Computed values

DyTiFe$_{5}$Co$_{6}$(103) slab in Imm2; r2SCAN; surface energy 2.27 J/m2
Pd(SO4)2 in C2/m; r2SCAN+rVV10; mean electron effective mass 3.90 m_e
Li2NpPuN4 in I-4m2; r2SCAN shifted to the HSE06 gap; calculated onset above band gap 0.17 eV; onset of direct absorption at 10 per μm 1.71 eV; direct absorption at 589 nm 22 per μm; efficiency of an ideal solar cell 0.5 μm thick by direct absorption 28.1 %
LiMnP$_{2}$S$_{6}$ in C2; r2SCAN+rVV10; electron mass within layers 4.2 m_e; electron density of states mass 4.7 m_e; effective density of conduction states at 300 K 2.6e+20 per cm³; distance to the next conduction band of its spin 1.15 eV; hole mass 1.9 m_e; hole mass within layers 2.1 m_e